Calculated properties

Mn3Bi [Cmcm] was studied in r2SCAN, where its net moment equals 0.00 μB/atom.
InGe3N5 [Pc] was studied in r2SCAN, where its net moment equals 0.00 μB/atom.
Within r2SCAN, Hf6Co5Ir [Immm] is found to have a net moment of 0.48 μB/atom.
Ruddlesden-Popper K3Cu2F7 was studied in r2SCAN, where its net moment equals 0.00 μB/atom.
CsCrTe2O8 [P-3] was studied in r2SCAN, where its net moment equals 0.00 μB/atom.
FeCo2In4 [I4/mmm] was studied in PBEsol (remark: doubtful), where its net moment equals 0.02 μB/atom.
Ti2CoNi [P4/mmm] was studied in r2SCAN, where its net moment equals 0.00 μB/atom.
Fe13Co2 [C2/m] was studied in HSE06, where its net moment equals 2.69 μB/atom.
Within r2SCAN, NaLi2Sn [Fm-3m] is found to have a net moment of 0.00 μB/atom.
Within TM, MnFePdGa [F-43m] is found to have a net moment of 1.03 μB/atom.
KIrSe2 [P-3m1] was studied in r2SCAN, where its net moment equals 0.00 μB/atom.
Zn2FeCr3O8 [R-3m] was studied in r2SCAN+U, where its net moment equals 0.00 μB/atom.
hcp Gd was studied in vdW-DF-cx (remark: in its own antiferromagnetic order), where its net moment equals 0.00 μB/atom. As measured, it has a saturation moment per atom of 7.55 μB (magnetization).
Within r2SCAN+rVV10, VGa2Al [I4/mmm] is found to have a net moment of 0.00 μB/atom.
Co3O2(TeO3) [P-1] was studied in r2SCAN+U+rVV10, where its net moment equals 0.00 μB/atom.
Hf5ZrC4 [C2/m] was studied in r2SCAN, where its net moment equals 0.00 μB/atom.
CeNi5In [P63/mmc] was studied in r2SCAN, where its net moment equals 0.10 μB/atom.
GaAmO3 [P63/mmc] was studied in r2SCAN, where its net moment equals 0.00 μB/atom.
Within HSE06, Ba5SrMo4O18 [C2] is found to have a net moment of 0.00 μB/atom.
Ta [Im-3m] was studied in PBE, where its net moment equals 0.00 μB/atom.
Within r2SCAN+U, ZnFe3O(PO4)3 [P21/m] is found to have a net moment of 0.25 μB/atom.
Within r2SCAN+U, Sr2CuTeO6 [I4/m] is found to have a net moment of 0.00 μB/atom.
Within r2SCAN+rVV10, Ni5SbSe2 [I4/mmm] is found to have a net moment of 0.00 μB/atom.
Within rev-vdW-DF2, CePt2 [Fd-3m] (remark: in its own antiferromagnetic order) is found to have a net moment of 0.00 μB/atom.
LaCe3O4Se3 [Amm2] was studied in r2SCAN, where its net moment equals 0.09 μB/atom.
Within PBEsol, Co2Ga2GeSb [R3m] is found to have a net moment of 0.00 μB/atom.
Within HSE06, MnGa2Se4 [I-4] (spins up-down-up-down) is found to have a net moment of 0.00 μB/atom.
Within r2SCAN, CuAl2Cr3Se8 [R3m] is found to have a net moment of 0.00 μB/atom.
Within r2SCAN+U, inverse spinel MgFe2O4 [Imma] is found to have a net moment of 0.00 μB/atom. As measured, MgFe2O4 (spinel, Fd-3m) has a saturation moment per atom of 0.157 μB (extrapolated to 0 K).
Within rev-vdW-DF2, HgBiAs [R3m] is found to have a net moment of 0.00 μB/atom.
The (11-20) surface of Co4NiCu2 [R3m] (3.7 Å film) was studied in PBEsol, where its net moment equals 1.14 μB/atom.
Within r2SCAN, 6H-BaTcO3 is found to have a net moment of 0.00 μB/atom.